Simulation summary

We ran HSEsol on YHfIr2Al (space group I-4m2) and found that its cell volume is 192.3 Å³, its number of atoms in the cell is 10 and its volume per atom is 19.23 Å³.
When Cl2O2Ta (space group Cccm) is calculated with r2SCAN+rVV10, the conventional cell volume is 745.2 Å³ and the number of formula units Z is 8.
We ran DFT (r2SCAN) on Au4KSm (space group F-43m) and found that its cell volume V (Z = 4) is 522.7 Å³.
We ran DFT (PBEsol) on BiC2InNb4 (space group P-6m2) and found that its unit cell volume (Z = 1) is 127.4 Å³.
We ran r2SCAN+D3(BJ) on IrLiO2 (space group R-3m) and found that its conventional cell volume (hexagonal axes) is 115.7 Å³, its number of formula units Z is 3 and its volume per atom is 9.643 Å³.
We ran DFT (r2SCAN) on NbSi (space group Cmcm) and found that its unit-cell volume is 122.7 Å³ and its number of formula units Z is 4.
When NbO4V (space group Cmmm) is calculated with DFT (PBE), the volume of the unit cell (Z = 2) is 133.8 Å³ and the volume per atom is 11.15 Å³.
We ran DFT (r2SCAN) on LiCaFeN2 (space group P3m1) and found that its cell volume V is 57.00 Å³, its number of atoms in the cell is 5 and its volume per atom is 11.40 Å³.
When Lu3O4P4YZn4 (space group Pm) is calculated with DFT (r2SCAN), the unit cell volume (16 atoms) is 255.3 Å³.
We ran r2SCAN+rVV10 on MnSi2Bi (space group P4/mmm) and found that its unit-cell volume is 1293 Å³ and its number of atoms in the cell is 76.
We ran DFT (PBEsol) on CoH3Sc (space group Cmcm) and found that its unit cell volume is 149.7 Å³ and its number of formula units Z is 4.
We ran SevenNet-0 (machine-learned potential) on C40 TaSi2 (space group P6422) and found that its unit cell volume (9 atoms) is 132.1 Å³.
When Cl6CrK3Na (space group R-3m) is calculated with DFT (PBEsol), the unit cell volume (hexagonal axes, 33 atoms) is 931.1 Å³ and the volume per atom is 28.22 Å³.
We ran DFT (r2SCAN) on vacancy-ordered double perovskite cesium hexabromostannate and found that its conventional cell volume is 1323 Å³ and its number of formula units Z is 4.
When BCGa2Ti6 (space group C2/m) is calculated with DFT (PBEsol), the unit-cell volume (20 atoms) is 281.9 Å³.
We ran PET-OMAD-S (machine-learned potential) on Ta2AgAl5 (space group P4/mmm) and found that its unit cell volume (Z = 1) is 128.4 Å³.
We ran r2SCAN+rVV10 on La3TiSb5 (space group P63/mcm) and found that its unit cell volume (18 atoms) is 497.5 Å³.
When BaIn2Te2Se2 (space group C2) is calculated with DFT (LDA), the volume of the unit cell is 448.1 Å³, the number of atoms in the cell is 14 and the volume per atom is 32.01 Å³.
When GaNi6Ta (space group P4/mmm) is calculated with MACE-MPA-0 (machine-learned potential), the unit cell volume is 95.22 Å³, the number of atoms in the cell is 8 and the volume per atom is 11.90 Å³.
When vanadium diiodide (VI2) (space group Fd-3m) is calculated with DFT (r2SCAN), the unit cell volume is 1605 Å³ and the number of atoms in the cell is 48.
We ran PET-OMAD-S (machine-learned potential) on HfSi8Ti3 (space group Amm2) and found that its unit-cell volume is 346.4 Å³ and its number of formula units Z is 2.
We ran DFT (PBEsol) on Ge5TaTi4 (space group P4/mmm) and found that its unit cell volume (Z = 1) is 155.7 Å³.
When Be2SSe2Zn (space group Cmc2_1) is calculated with DFT (PBEsol), the cell volume V is 420.7 Å³, the number of atoms in the cell is 24 and the volume per atom is 17.53 Å³.
When Ge4Si (space group I-4m2) is calculated with MS2, the volume of the unit cell is 446.8 Å³ and the number of formula units Z is 4.